First-principles data

At the DD-RSH-CAM with spin-orbit coupling level, Rb2GeSe3 [C2/m] shows a theoretical band-gap energy of 3.49 eV. According to HSE06@PBE, cubic SrF2 [Fm-3m] (-1.2% biaxial strain in the (001) plane) has a theoretical band-gap energy of 9.12 eV. At the SCAN level, hexagonal KZnP [#187] (constrained to the KZnAs lattice) shows a theoretical band-gap energy of 0.98 eV. According to r2SCAN, hexagonal Mn<sub>3</sub>V<sub>2</sub>WO<sub>9</sub> [#185] has a theoretical band-gap energy of 0.66 eV.